{"formula": "tetragonal Cu2Sb", "sg": "P4/nmm", "case": "(101) slab, outermost layer Sb, subsurface Cu", "xc": "r2SCAN", "γ_surf [J m⁻²]": 0.95}
{"formula": "cubic AlZnAgPd", "sg": "F-43m", "xc": "RPA@r²SCAN", "ΔE_f [eV/atom]": -0.41}
{"formula": "tetragonal GeS2", "sg": "P42/nmc", "case": "S_Ge defect, in the growth that favours it most", "xc": "r²SCAN+rVV10 with HSE06 band edges", "formation energy with the Fermi level at midgap [eV]": 2.44}
{"formula": "4H SiC (10-10) covered by tetragonal In (110), fit 2", "xc": "r²SCAN+rVV10", "remark": "this method failed a lab check: work of separation", "work of separation W_sep [J m⁻²]": 2.15}
{"formula": "orthorhombic Mo5Nb7", "sg": "Cmmm", "xc": "r2SCAN", "average volume of niobium atoms by Bader partitioning [Å3]": 16.3, "average volume of molybdenum atoms by Bader partitioning [Å3]": 17.7}
{"formula": "rhombohedral YbKSe2", "sg": "R-3m", "xc": "r²SCAN+rVV10", "net spin moment [μB/atom]": 0.00}
{"formula": "triclinic C22H22O4", "sg": "P-1", "xc": "r²SCAN+rVV10", "ΔE(VB1–VB2) [eV]": 0.06}
{"formula": "GaAs0.5625Sb0.4375/In0.5625Ga0.4375As on InP(001)", "xc": "HSE06 + SOC", "barrier height for electrons going from the first layer to the second layer [eV]": -0.431, "barrier height for holes going from the first layer to the second layer [eV]": 0.341, "calculated energy gap of the first layer [eV]": 0.690, "calculated energy gap of the second layer [eV]": 0.601}
{"formula": "cubic NdPdBi (100) covered by SnSe (010) [Cmcm]", "xc": "r²SCAN+rVV10", "work of separation W_sep [J m⁻²]": 0.87, "minimum atom–atom distance between film and substrate [Å]": 2.57, "interface dipole Δ [eV]": -0.01}
{"formula": "cubic Sc2O3", "sg": "Ia-3", "case": "Mg_Sc defect", "xc": "HSE06", "remark": "the host may rearrange around Mg_Sc(+1); shallow levels aren't counted", "highest stable charge state [e]": 1}
{"formula": "BaY2O4", "sg": "Pnma", "case": "at 600 K", "xc": "r2SCAN", "median speed of heat-carrying phonons along the highest-κ direction [km s⁻¹]": 2.1, "median heat-carrier lifetime in the most thermally conductive direction [ps]": 2.4}
{"formula": "tetragonal In2CoFeLa6", "sg": "I4mm", "xc": "r2SCAN", "ΔE_f [eV/atom]": -0.24}